{"formula": "Pt2Ni3Al5", "sg": "#10", "xc": "r2SCAN", "shortest Pt–neighbor distance in the first coordination shell [angstrom]": 2.582, "maximum first-shell Pt–neighbour separation r_max [angstrom]": 2.997}